Calculated properties

- cubic Zr6ZnSn [Fm-3m]: DFT-r2SCAN formation energy -0.3 eV/atom
- hexagonal Sc2ZrZn6 [P6/mmm]: DFT-r2SCAN formation energy -0.4 eV/atom
- orthorhombic Ba2ZrSnS6 [Pmn2_1]: DFT-r2SCAN formation energy -1.7 eV/atom
- cubic Sr2AuSb [Fm-3m]: r2SCAN+rVV10 formation energy -1.1 eV/atom